DFT results

1. arsenic sulfoiodide (space group Pnma, No. 62): r²SCAN+D3(BJ) volume of the conventional unit cell (Z = 4) 329.3 Å³
2. KCrVO5 (space group Pmn21): PBE+U volume of the conventional unit cell (Z = 2) 247.2 Å³
3. Ag3CdIn2Pd3Pt3 (space group Cmm2, No. 35): DFT (LDA) volume of the conventional unit cell (Z = 2) 381.2 Å³
4. As3In5P2 (space group I-4m2, No. 119): r²SCAN+D3(BJ) volume of the conventional unit cell (20 atoms) 539.7 Å³